First-principles data

MgHfPt2 (Fm-3m) / DFT (r2SCAN) / imaginary part of the dielectric constant due to interband transitions at 0.5 eV: 75 / imaginary part of the dielectric constant due to interband transitions at 0.75 eV: 51 / imaginary part of the dielectric constant due to interband transitions at 1 eV: 14 / imaginary part of the dielectric constant due to interband transitions at 1.25 eV: 5.9 / imaginary part of the dielectric constant due to interband transitions at 1.5 eV: 3.6 / imaginary part of the dielectric constant due to interband transitions at 2 eV: 3.6
YSc3Zr2N6 (C2/m) / DFT (r2SCAN) / imaginary part of the dielectric constant due to interband transitions at 3 eV: 3.2 / imaginary part of the dielectric constant due to interband transitions at 5 eV: 5.3
ZrZn11Al (C2/m) / DFT (r2SCAN) / imaginary part of the dielectric constant due to interband transitions at 3 eV: 30 / imaginary part of the dielectric constant due to interband transitions at 5 eV: 5.2
NbB3 (C2/c) / DFT (r2SCAN) / imaginary part of the dielectric constant due to interband transitions at 0.5 eV: 74 / imaginary part of the dielectric constant due to interband transitions at 0.75 eV: 64 / imaginary part of the dielectric constant due to interband transitions at 1 eV: 48 / imaginary part of the dielectric constant due to interband transitions at 1.25 eV: 33 / imaginary part of the dielectric constant due to interband transitions at 1.5 eV: 26 / imaginary part of the dielectric constant due to interband transitions at 2 eV: 19
Y5Sb4Te (I4/mmm) / r2SCAN+rVV10 / imaginary part of the dielectric constant due to interband transitions at 0.5 eV: 2.0 / imaginary part of the dielectric constant due to interband transitions at 0.75 eV: 1.4 / imaginary part of the dielectric constant due to interband transitions at 1 eV: 3.0 / imaginary part of the dielectric constant due to interband transitions at 1.25 eV: 7.3 / imaginary part of the dielectric constant due to interband transitions at 1.5 eV: 8.0 / imaginary part of the dielectric constant due to interband transitions at 2 eV: 11
Ni6Au2NS (R-3m) / DFT (r2SCAN) / imaginary part of the dielectric constant due to interband transitions at 3 eV: 12 / imaginary part of the dielectric constant due to interband transitions at 5 eV: 9.0
YRh2Au (P4/mmm) / DFT (r2SCAN) / imaginary part of the dielectric constant due to interband transitions at 0.5 eV: 33 / imaginary part of the dielectric constant due to interband transitions at 0.75 eV: 29 / imaginary part of the dielectric constant due to interband transitions at 1 eV: 31 / imaginary part of the dielectric constant due to interband transitions at 1.25 eV: 28 / imaginary part of the dielectric constant due to interband transitions at 1.5 eV: 21 / imaginary part of the dielectric constant due to interband transitions at 2 eV: 17
Y2Se (P-3m1) / r2SCAN+rVV10 / imaginary part of the dielectric constant due to interband transitions at 3 eV: 7.7 / imaginary part of the dielectric constant due to interband transitions at 5 eV: 6.8
Ag2Au3Zn4 (C2/m) / DFT (r2SCAN) / imaginary part of the dielectric constant due to interband transitions at 3 eV: 8.8 / imaginary part of the dielectric constant due to interband transitions at 5 eV: 3.6
Ca2Ag5Au4 (Fmmm) / DFT (r2SCAN) / imaginary part of the dielectric constant due to interband transitions at 0.5 eV: 61 / imaginary part of the dielectric constant due to interband transitions at 0.75 eV: 36 / imaginary part of the dielectric constant due to interband transitions at 1 eV: 22 / imaginary part of the dielectric constant due to interband transitions at 1.25 eV: 20 / imaginary part of the dielectric constant due to interband transitions at 1.5 eV: 19 / imaginary part of the dielectric constant due to interband transitions at 2 eV: 10
Sr2MgGa3Al4 (P-4m2) / DFT (r2SCAN) / imaginary part of the dielectric constant due to interband transitions at 3 eV: 21 / imaginary part of the dielectric constant due to interband transitions at 5 eV: 4.5
Mg2Pd9Au (P4/mmm) / DFT (r2SCAN) / imaginary part of the dielectric constant due to interband transitions at 3 eV: 9.6 / imaginary part of the dielectric constant due to interband transitions at 5 eV: 4.6
ScNb4Mn5 (P4/mmm) / DFT (r2SCAN) / imaginary part of the dielectric constant due to interband transitions at 0.5 eV: 64 / imaginary part of the dielectric constant due to interband transitions at 0.75 eV: 49 / imaginary part of the dielectric constant due to interband transitions at 1 eV: 35 / imaginary part of the dielectric constant due to interband transitions at 1.25 eV: 31 / imaginary part of the dielectric constant due to interband transitions at 1.5 eV: 31 / imaginary part of the dielectric constant due to interband transitions at 2 eV: 30
Mg6Sn5Bi (Immm) / DFT (r2SCAN) / imaginary part of the dielectric constant due to interband transitions at 0.5 eV: 82 / imaginary part of the dielectric constant due to interband transitions at 0.75 eV: 24 / imaginary part of the dielectric constant due to interband transitions at 1 eV: 11 / imaginary part of the dielectric constant due to interband transitions at 1.25 eV: 6.2 / imaginary part of the dielectric constant due to interband transitions at 1.5 eV: 4.7 / imaginary part of the dielectric constant due to interband transitions at 2 eV: 11
Sc2Cu5Zn12 (R-3m) / DFT (r2SCAN) / imaginary part of the dielectric constant due to interband transitions at 0.5 eV: 164 / imaginary part of the dielectric constant due to interband transitions at 0.75 eV: 85 / imaginary part of the dielectric constant due to interband transitions at 1 eV: 47 / imaginary part of the dielectric constant due to interband transitions at 1.25 eV: 28 / imaginary part of the dielectric constant due to interband transitions at 1.5 eV: 17 / imaginary part of the dielectric constant due to interband transitions at 2 eV: 12
RhIrGa2 (P4/mmm) / DFT (r2SCAN) / imaginary part of the dielectric constant due to interband transitions at 0.5 eV: 12 / imaginary part of the dielectric constant due to interband transitions at 0.75 eV: 20 / imaginary part of the dielectric constant due to interband transitions at 1 eV: 26 / imaginary part of the dielectric constant due to interband transitions at 1.25 eV: 24 / imaginary part of the dielectric constant due to interband transitions at 1.5 eV: 16 / imaginary part of the dielectric constant due to interband transitions at 2 eV: 16
HfTi (Cmcm) / DFT (r2SCAN) / imaginary part of the dielectric constant due to interband transitions at 3 eV: 15 / imaginary part of the dielectric constant due to interband transitions at 5 eV: 6.8
Ba3Ca2Sb4 (C2/m) / r2SCAN+rVV10 / imaginary part of the dielectric constant due to interband transitions at 0.5 eV: 0.71 / imaginary part of the dielectric constant due to interband transitions at 0.75 eV: 1.2 / imaginary part of the dielectric constant due to interband transitions at 1 eV: 1.1 / imaginary part of the dielectric constant due to interband transitions at 1.25 eV: 0.93 / imaginary part of the dielectric constant due to interband transitions at 1.5 eV: 1.1 / imaginary part of the dielectric constant due to interband transitions at 2 eV: 6.0
BaSrMg6 (Amm2) / DFT (r2SCAN) / imaginary part of the dielectric constant due to interband transitions at 0.5 eV: 93 / imaginary part of the dielectric constant due to interband transitions at 0.75 eV: 51 / imaginary part of the dielectric constant due to interband transitions at 1 eV: 37 / imaginary part of the dielectric constant due to interband transitions at 1.25 eV: 26 / imaginary part of the dielectric constant due to interband transitions at 1.5 eV: 17 / imaginary part of the dielectric constant due to interband transitions at 2 eV: 6.8
Zr3GeCN (P-3m1) / DFT (r2SCAN) / imaginary part of the dielectric constant due to interband transitions at 3 eV: 11 / imaginary part of the dielectric constant due to interband transitions at 5 eV: 7.8
AuGe2S2 (C2/m) / r2SCAN+rVV10 / imaginary part of the dielectric constant due to interband transitions at 0.5 eV: 9.4 / imaginary part of the dielectric constant due to interband transitions at 0.75 eV: 11 / imaginary part of the dielectric constant due to interband transitions at 1 eV: 8.4 / imaginary part of the dielectric constant due to interband transitions at 1.25 eV: 5.0 / imaginary part of the dielectric constant due to interband transitions at 1.5 eV: 6.7 / imaginary part of the dielectric constant due to interband transitions at 2 eV: 9.8
LaCu2ZnAl (I-4m2) / DFT (r2SCAN) / imaginary part of the dielectric constant due to interband transitions at 0.5 eV: 96 / imaginary part of the dielectric constant due to interband transitions at 0.75 eV: 64 / imaginary part of the dielectric constant due to interband transitions at 1 eV: 38 / imaginary part of the dielectric constant due to interband transitions at 1.25 eV: 22 / imaginary part of the dielectric constant due to interband transitions at 1.5 eV: 15 / imaginary part of the dielectric constant due to interband transitions at 2 eV: 15
Cu2SnSiAs4 (I-4) / DFT (r2SCAN) / imaginary part of the dielectric constant due to interband transitions at 0.5 eV: 26 / imaginary part of the dielectric constant due to interband transitions at 0.75 eV: 30 / imaginary part of the dielectric constant due to interband transitions at 1 eV: 20 / imaginary part of the dielectric constant due to interband transitions at 1.25 eV: 12 / imaginary part of the dielectric constant due to interband transitions at 1.5 eV: 7.7 / imaginary part of the dielectric constant due to interband transitions at 2 eV: 6.5
Au2AgGa (P4/mmm) / DFT (r2SCAN) / imaginary part of the dielectric constant due to interband transitions at 3 eV: 7.6 / imaginary part of the dielectric constant due to interband transitions at 5 eV: 4.6